BaLuP2O8 in P-3m1 (at 4 GPa) was studied in TM, where its average DOS within approximately ±0.4 eV of the Fermi level equals 0.754 states/eV per atom.
Within LDA, Ca20InHg11 in Cmm2, orthorhombic is found to have an average DOS within approximately ±0.4 eV of the Fermi level of 0.942 states/eV per atom.
Within TM, ZrPt6Ag in Cmmm (P4/mmm order) is found to have an average DOS within approximately ±0.4 eV of the Fermi level of 0.791 states/eV per atom.
Within mBEEF, CuAg3V4O12 in Immm (remark: doubtful: the average over energy may be far from the value at the Fermi level itself, and can even change the other way) is found to have an average DOS within approximately ±0.4 eV of the Fermi level of 0.336 states/eV per atom.
Within r2SCAN, Sn substituting for Al (Sn_Al) in Ca5Ag2Al in Fmmm, orthorhombic (1 in 4) is found to have an average DOS within approximately ±0.4 eV of the Fermi level of 0.637 states/eV per atom.
Within HSE06, Au7In2Ga2 in C2/m, monoclinic (-1.5% biaxial strain in the (001) plane, other dimensions held) is found to have an average DOS within approximately ±0.4 eV of the Fermi level of 0.240 states/eV per atom, a strain energy per atom of 7.365 meV atom⁻¹ and a mean biaxial stress (tension positive) of -4.060 GPa.
A neutral Ge interstitial in Sn2Ge3 in I41 (30-atom cell) was studied in optPBE-vdW, where its average DOS within approximately ±0.4 eV of the Fermi level equals 0.185 states/eV per atom.
In4AuAs5 in Imm2, orthorhombic was studied in BEEF-vdW, where its average DOS within approximately ±0.4 eV of the Fermi level equals 0.443 states/eV per atom.